| Compound | Space group | Theory | Result |
|---|---|---|---|
| orthorhombic MgGeN2 | Pna21 | a photodiode's simulation (drift-diffusion, with HSE06's gap and AMSET on r2SCAN's bands) | bandwidth-efficiency product (BEP) 0.00 GHz; QE at 355 nm 0.00 % |
| Y3GaO6 | Cmc2_1 | a photodiode's simulation (drift-diffusion, with HSE06's gap and carriers and r2SCAN's spectrum) | bandwidth-efficiency product (BEP) 0.00 GHz; QE at 850 nm 0.00 % |